Cr2B (I4/mcm), +1% biaxial strain in the (001) plane | PBEsol+DMFT | largest lasting moment of a d shell in the paramagnet 0.197 μB | largest instantaneous moment of a d shell 1.922 μB | mass enhancement of the quasiparticles 1.264
Mn2CoGe (F-43m) | PBEsol+DMFT | largest lasting moment of a d shell in the paramagnet 3.327 μB | largest instantaneous moment of a d shell 3.528 μB
Ca2Rh3Zn (R-3m) | PBEsol+DMFT | largest lasting moment of a d shell in the paramagnet 0.114 μB | largest instantaneous moment of a d shell 1.083 μB | mass enhancement of the quasiparticles 1.203
PdGeSe4 (P2/m) | PBEsol+DMFT | largest lasting moment of a d shell in the paramagnet 0.012 μB | largest instantaneous moment of a d shell 0.960 μB | mass enhancement of the quasiparticles 1.012
Ti5Ga (Cmmm) | PBEsol+DMFT | largest lasting moment of a d shell in the paramagnet 0.274 μB | largest instantaneous moment of a d shell 1.678 μB | mass enhancement of the quasiparticles 1.244
Sc3RhZn2 (P4/mmm) | PBEsol+DMFT | largest lasting moment of a d shell in the paramagnet 0.076 μB | largest instantaneous moment of a d shell 1.187 μB | mass enhancement of the quasiparticles 1.019
TaMnIrAl (F-43m) | PBEsol+DMFT | largest lasting moment of a d shell in the paramagnet 0.068 μB | largest instantaneous moment of a d shell 1.702 μB
CuPN2 (I-42d), Ru substituting for Cu, 25% Ru substitution | PBEsol+DMFT | largest lasting moment of a d shell in the paramagnet 0.828 μB | largest instantaneous moment of a d shell 1.296 μB